| Formula | Symmetry | Functional | Result |
|---|---|---|---|
| Al3Au2PtZr2Hf | Amm2, #38 | OFR2 | cell volume V 320.5 Å³; number of atoms in the cell 18; volume per atom 17.81 Å³ |
| Ca3Sc4O9 | R-3 | DFT-r2SCAN | cell volume (hexagonal axes, 48 atoms) 622.5 Å³ |